Computed values

We ran HSE06 on a nearest-neighbor Si_Al–C_As pair in zinc-blende AlAs (F-43m) (remark: shallow levels aren't counted) and found that its sole stable charge state q is 0 e.